Computed values

## NaAg3ZrSe2S2 (Cmm2)
PET-MAD-S 1.6+D3(BJ) (machine-learned potential) results
cell volume: 466.5 Å³
number of formula units Z: 2

## MoNb8 (Fmmm)
r2SCAN+rVV10 results
cell volume (36 atoms): 633.2 Å³
volume per atom: 17.59 Å³

## SnCd2S2Te (P-3m1)
DFT (PBEsol) results
cell volume (Z = 1): 140.5 Å³

## ULi4O5 (I4/m)
HSE06 hybrid DFT results
cell volume: 198.3 Å³
number of formula units Z: 2
volume per atom: 9.913 Å³

## Ba3SiO (Imma)
PET-OMAD-S (machine-learned potential) results
cell volume: 594.6 Å³
number of atoms in the cell: 20
volume per atom: 29.73 Å³

## Zn2O (Cmc21)
r2SCAN meta-GGA results
cell volume (Z = 52): 2014 Å³

## Al2Mn (P6/mmm)
DFT (PBEsol) results
remark: not the ground state
cell volume: 40.12 Å³
number of atoms in the cell: 3
volume per atom: 13.37 Å³

## AlTaTiC (P-3m1)
r2SCAN meta-GGA results
cell volume (8 atoms): 112.6 Å³

## AlCuCo (I4mm)
revPBE results
cell volume: 73.64 Å³
number of atoms in the cell: 6

## TiSi (Cmmm)
r2SCAN meta-GGA results
cell volume: 57.72 Å³
number of atoms in the cell: 4
volume per atom: 14.43 Å³

## In2GaAlP4 (Pmm2)
PET-MAD-S 1.6+D3(BJ) (machine-learned potential) results
cell volume: 180.7 Å³
number of formula units Z: 1

## BiS (Cm)
r2SCAN+rVV10 results
cell volume: 219.4 Å³
number of formula units Z: 4
volume per atom: 27.42 Å³